Simulation summary

## Cr2VO6 (Cm)
r2SCAN+U results
magnetic moment per formula unit: 5.00 μB

## Rb₃CePu₂Se₆ (C2/m)
r2SCAN+rVV10 results
net magnetic moment per formula unit: 11.00 μB

## Li₂CdTi₆C₃ (Cm)
DFT (r2SCAN) results
remark: another spin order may be lower
magnetic moment: 1.48 μB/formula unit

## Fe3GaP (Pm-3m)
DFT (PBEsol) results
remark: another spin order may be lower
total spin moment: 5.25 μB per formula unit

## CaAl₂CO₂ (P3̄m1)
DFT (r2SCAN) results
total spin moment: 0.00 μB per formula unit

## Ce₂GeNbN₅ (Cmc2₁)
DFT (r2SCAN) results
magnetic moment per formula unit: 0.00 μB

## ScMnPt₄ (F4̄3m)
DFT-LDA results
remark: another spin order may be lower
total magnetic moment: 4.56 μB/formula unit

## Li₄MnCl₅ (P4/nmm)
r2SCAN+U+rVV10 results
magnetic moment: 0.00 μB/formula unit

## AgMnF₄ (I4₁md)
DFT (PBE) results
magnetic moment: 4.00 μB per formula unit

## T′-La₄Ni₃O₈
r2SCAN+U results
total magnetic moment per formula unit: 0.00 μB

## AuP (I41/acd)
DFT (r2SCAN) results
total magnetic moment per formula unit: 0.00 μB

## CsCa3O (P4/nmm)
DFT (r2SCAN) results
total spin moment per formula unit: 0.00 μB